Calculated properties

With DFT (r2SCAN), we obtain for the point defect In(Al) in ZrNbAlC (P6_3mc) (substitution level 1/8) a substitutional energy of 0.08 eV.

With r2SCAN+rVV10, we obtain for ordered Cs0.25Rb0.25K0.5I (P2/m) an atomic volume of 47.6 Å³/atom.

Calculations on Ni3Ti3Te2O16 (Cm) with r2SCAN+U yield a Ni–O nearest-neighbor distance of 1.85 angstrom, a Ti–O nearest-neighbor distance of 1.88 angstrom and a Te–O nearest-neighbor distance of 1.90 angstrom.

Calculations on SrAlZn2Si2 (P-3m1) with PET-OMat-S (machine-learned potential) yield an E_form of -0.12 eV atom⁻¹.

With DFT (r2SCAN), we obtain for Ba3GaAlGe2 (Imm2) a maximum phonon energy of 40 meV.

Calculations on Na2PaPuSe4 (P2/m) with hybrid DFT (HSE06) yield a theoretical single-spin-channel band gap of 3.13 eV.

Calculations on SrFeTeO6 (P-31c) with r2SCAN+U yield a 300 K effective density of valence-band states N_V of 9.6e+19 cm⁻³, a separation of the two highest valence bands in the VBM spin channel of 0.00 eV and an energy separation between the spin-up and spin-down valence-band maxima of 0.95 eV.

Calculations on Cu2SiSe3 (Cmc2_1) with DFT (PBEsol) yield a hole conductivity effective mass (directional harmonic mean) of 0.603 m_e.

With r2SCAN+rVV10, we obtain for Ru (0001) on CaZrO3 (001) an interfacial spacing d of 1.75 angstrom.

With DFT (r2SCAN), we obtain for ordered YGaGe0.5Si0.5 (Amm2) a ρ × λ (worst axis) of 28.7 ×10⁻¹⁶ Ω m².

Calculations on YTi2Co3 (P4/mmm) with DFT (r2SCAN) yield a perceptual lightness L* of 77, a color coordinate a* of 0.00, a CIELAB yellow-blue coordinate b* of -3 and a chroma C* of 3.

Calculations on Rb2CaBrCl3 (Immm) with r2SCAN+rVV10 yield a distance to the convex hull of 59 meV atom⁻¹, a cohesive energy of 3.73 eV atom⁻¹ and a crystal density of 2.73 g/cc.